First-principles data

* Ra3GaN3 (Pnma), (010) surface: r²SCAN surface energy γ 0.39 J/m2
* C$_{12}$H$_{22}$Si$_2$ (P2$_1$/c): r2SCAN+rVV10 C$_{11}$ 15.7 GPa, C$_{12}$ 4.9 GPa, C$_{13}$ 3.4 GPa, C$_{22}$ 15.0 GPa, C$_{23}$ 10.1 GPa, C$_{33}$ 16.1 GPa